| compound | space group | system | method | remark | result | measured |
|---|---|---|---|---|---|---|
| Rb4PbBr6 | R-3c | neutral Rb vacancy (6-fold site), 44-atom cell | HSE06 hybrid DFT | - | M_tot per cell 1 μ_B; largest on-site spin moment 0.082 μ_B | - |
| CdZnAsP | P212121 | (111) surface | r2SCAN meta-GGA | - | surface energy γ 0.59 J/m2 | - |
| monoclinic CsRbCuF6 | No. 5 | - | r2SCAN meta-GGA | - | magnetization M 0.11 μB per atom | - |
| rhombohedral Sr3Cu2Al7 | No. 166 | - | r2SCAN meta-GGA | - | bulk modulus B_0 63 GPa | - |
| orthorhombic Al3P2Sb | No. 44 | - | GGA-PBEsol | - | crystallographic density D_x 3.191 g cm⁻³; mean nearest-neighbour distance 2.411 Å; lattice parameter along the a axis 4.019 Å; b lattice parameter 12.06 Å; lattice parameter c 5.683 Å; average distance from the Al site to its 4 nearest neighbors 2.467 Å | - |
| monoclinic BiNb3O9 | No. 11 | holes | r²SCAN + SOC | - | thermoelectric power at 900 K and a carrier density of 1e+18 cm⁻³ 762 uV/K; thermoelectric power at 900 K and a carrier density of 1e+19 cm⁻³ 564 uV/K; thermoelectric power at 900 K and a carrier density of 1e+20 cm⁻³ 365 uV/K; thermoelectric power at 900 K and a carrier density of 1e+21 cm⁻³ 168 uV/K | - |
| trigonal ordered Hf1.5Ti0.5InC | No. 156 | - | r2SCAN meta-GGA | - | Hf 5d projected DOS at the Fermi level (states/eV per Hf atom) 0.35; Ti 3d projected DOS at the Fermi level (states/eV per Ti atom) 0.53; In 5s projected DOS at the Fermi level (states/eV per In atom) 0.029; In 5p projected DOS at the Fermi level (states/eV per In atom) 0.10; C 2p projected DOS at the Fermi level (states/eV per C atom) 0.026 | - |
| trigonal BiGaTeO6 | No. 149 | tellurium vacancy defect, under the most favorable growth conditions for the defect | r²SCAN with HSE06 band edges | - | formation energy at the VBM for charge state -5 14.88 eV; formation energy at the VBM for charge state -6 16.22 eV | - |
| monoclinic ordered Sr0.25Ca0.75HfO3 | No. 6 | CB electrons | r²SCAN + SOC | - | thermoelectric power at 900 K and a carrier density of 1e+18 cm⁻³ -694 uV/K; thermoelectric power at 900 K and a carrier density of 1e+19 cm⁻³ -496 uV/K; thermoelectric power at 900 K and a carrier density of 1e+20 cm⁻³ -305 uV/K; thermoelectric power at 900 K and a carrier density of 1e+21 cm⁻³ -146 uV/K | - |
| cubic Li6O(PO4)Br | No. 216 | - | r2SCAN meta-GGA | signs depend on the cell's orientation | lattice-mediated part of the Pockels coefficient r41 1.54 pm/V | - |
| cubic MnOs | No. 221 | double counting: fixed, bands: r2scan, kelvin: 600 | r²SCAN+DMFT at 600 K with a fixed double counting, paramagnetic | - | DMFT gap in the paramagnetic phase 0.0 eV; largest DMFT instantaneous local moment m_inst along the spin quantisation axis 2.94 μ_B | - |
| La3CeO6 | R-3 | - | HSE06 hybrid DFT | - | maximum magnitude of the atomic-sphere moment μ(Ce) 0.93 μ_B | - |
| rhombohedral CsRbK2CdAs2 | No. 160 | - | r2SCAN meta-GGA | - | crystallographic density D_x 3.123 g cm⁻³; mean nearest-neighbour distance 3.101 Å; lattice parameter along the a axis 5.906 Å; lattice parameter c 29.51 Å; average distance from the Cd site to its 2 nearest neighbors 2.481 Å | - |
| rhombohedral Cs2K2HgBi2 | No. 166 | - | r²SCAN+rVV10 | - | nearest-neighbour Hg–Bi distance 2.73 Å; nearest-neighbour K–Bi distance 3.77 Å; nearest-neighbour Cs–Bi distance 3.86 Å | - |
| orthorhombic V3Co5 | No. 65 | - | r²SCAN + SOC | - | spin-only saturation magnetization μ₀M_s 0.58 T | - |
| monoclinic YBi2S4Cl | No. 12 | - | r²SCAN+rVV10 | - | in-plane electron mass 0.24 m_e; electron density-of-states effective mass 0.30 m_e; N_c at 300 K 4.1e+18 cm⁻³; energy difference between the first and second conduction bands 0.69 eV; hole mass 1.0 m_e; effective hole mass in the layer plane 0.79 m_e | - |
| rhombohedral NdAgSeTe | No. 166 | - | MACE-MPA-0+D3(BJ) (machine-learned potential) | without LO-TO splitting | highest Γ-point phonon frequency 173 cm^-1 | - |
| YSc3O6 | Ibca | - | r2SCAN meta-GGA | - | bulk modulus B_0 171 GPa | - |
| half-Heusler MnIrSb | No. 216 | (110) facet | r2SCAN meta-GGA | - | surface energy γ 1.30 J/m2 | - |
| orthorhombic ordered ScIn0.5Ga0.5 | No. 51 | - | r2SCAN meta-GGA | - | worst-axis resistivity scaling figure of merit ρ_0 × λ 51.4 ×10⁻¹⁶ Ω m² | - |
| SrPd2Ag | R-3m | - | r2SCAN meta-GGA | - | ε_2 at 0.5 eV excluding the intraband (Drude) term 36; ε_2 at 0.75 eV excluding the intraband (Drude) term 19; ε_2 at 1 eV excluding the intraband (Drude) term 17; ε_2 at 1.25 eV excluding the intraband (Drude) term 26; ε_2 at 1.5 eV excluding the intraband (Drude) term 24; ε_2 at 2 eV excluding the intraband (Drude) term 20 | - |
| monoclinic C4H10Co2Cs2O12P4 | No. 14 | - | r²SCAN+rVV10 | - | maximum spin moment within an atomic sphere 2.46 μ_B; average spin splitting in the highest 1 eV of occupied states 0.004 eV; average spin splitting in the lowest 1 eV of unoccupied states 0.005 eV; stabilization energy of the best altermagnetic state over the best competing magnetic state 0.0 meV per magnetic atom | - |
| rhombohedral Ce3N4 | No. 166 | - | r²SCAN shifted to the HSE06 gap | - | calculated optical absorption onset relative to E_g 0.22 eV; E_onset (direct absorption, α = 10/μm) 2.51 eV; direct absorption coefficient at 589 nm 0.00 per μm; maximum theoretical PV efficiency for a 0.5-micrometer-thick absorber (direct absorption only) 14.6 % | - |
| shcherbinaite (V2O5) | - | applied [010]–[100] shear of +1.5% | GGA-PBEsol | - | minimum optical phonon frequency ω_min at the Γ point (imaginary modes negative) 63.29 cm^-1; average electronic part of the relative permittivity 5.457; orientationally averaged refractive index in the long-wavelength limit 2.336 | unstrained V2O5 (Pmmn): electronic permittivity = 4, refractive index = 2.42 |
| PbxSc1−xSe (x = 0.733) | No. 225 | random solid solution | r²SCAN+rVV10 | The cell didn't keep the structure that is given, since its atoms moved up to 1.1 Å from their sites and it was strained by 9%, so its values are those of a distorted form | energy of mixing 26.6 meV per atom; regular-solution coefficient of the mixing energy 0.272 eV per shared site; crystallographic density D_x 7.24 g cm⁻³; excess volume over the linear Vegard interpolation between end members 7.1 % | - |
| monoclinic Na3Bi2CrSe6 | No. 12 | - | r²SCAN+rVV10 | - | absolute value of eQV_zz/h at the chromium nucleus 1.91 MHz; highest NQR transition frequency for Cr 0.979 MHz | - |
| In3Sc2Au2Zn | P-4m2 | - | sX-LDA | - | calculated bandgap 0.00 eV | - |
| orthorhombic NaPtRhO4 | No. 74 | - | r²SCAN + SOC | - | VB spin splitting 0.00 meV; valence-band linear Rashba/Dresselhaus spin-splitting coefficient 0.00 eV Å; conduction-band spin splitting 0.00 meV; spin-splitting coefficient α_CB 0.00 eV Å | - |
| triclinic Mg2Cr2O7 | No. 2 | - | r²SCAN+U shifted to the HSE06 gap | - | long-wavelength limit of the optical refractive index n_∞ 2.16; high-frequency dielectric constant ε_∞ 4.66; index of refraction at 589 nm 2.31; static electronic birefringence 0.109; refractive-index anisotropy at 589 nm 0.399; E_onset (direct absorption, α = 1/μm) 1.85 eV | - |
| tetragonal BaMgP | No. 129 | - | r²SCAN+rVV10 | - | number of electrons outside the atoms per formula unit 0.09 | - |
| tetragonal ordered Ta0.5Nb0.5Rh3 | No. 123 | - | rSCAN | - | mean density of states in a window of roughly ±0.2 eV centred on E_F 0.504 states/eV per atom | - |
| monoclinic Hf2ZrPd4As4 | No. 6 | - | r2SCAN meta-GGA | - | Bader volume averaged over Hf sites 13.8 Å3; Bader volume averaged over Zr sites 14.0 Å3; Bader volume averaged over Pd sites 18.2 Å3; Bader volume averaged over As sites 21.0 Å3 | - |